Zn2GeSe4 (No. 121) by HSE06 hybrid DFT -> maximum directional lattice thermal conductivity κ_lat at T = 300 K (BTE with HSE06 force constants) 9.03 W m⁻¹ K⁻¹, ΔκL/κL from natural to isotopically pure composition (HSE06, 300 K) 2.78 %